Calculated properties

## tetragonal MnSn2 (manganese distannide) (I4/mcm)
PBE results
spin moment of Mn: 2.69 μB
measured: ordered moment = 2.33 μB (tetragonal, for Mn, 4.2 K)

## pyrite-type manganese ditelluride
revPBE+D3 results
remark: D3 may have made this false
spin moment of Mn: 2.65 μB
measured: ordered moment = 5 μB (pyrite, for Mn)